DFT results

| Formula | Space group | Method | Result |
|---|---|---|---|
| Al₂Ac | No. 141 | r²SCAN | unit cell volume 334.9 Å³; number of formula units Z 4 |
| GaAlBi2 | R3m | PBEsol | volume of the unit cell (hexagonal axes) 383.1 Å³; number of atoms in the cell 12 |
| sodium iodide | No. 225 | PET-OMAD-S (machine-learned potential) | unit cell volume 263.2 Å³; number of atoms in the cell 8 |
| TiSn2S6 | P-31m | LDA | unit-cell volume 182.3 Å³; number of formula units Z 1 |
| HfZnGa2 | P4/mmm | r²SCAN | unit cell volume 64.68 Å³; number of atoms in the cell 4 |
| Si₇Ge | No. 146 | LDA | unit cell volume (hexagonal axes) 425.1 Å³; number of formula units Z 3 |
| Nb₂BiO₇ | No. 1 | r2SCAN+rVV10 | cell volume 297.6 Å³; number of formula units Z 2 |
| Cu₃MgO₆H₆Cl₂ | No. 164 | LDA | conventional cell volume (Z = 1) 180.7 Å³; volume per atom 10.04 Å³ |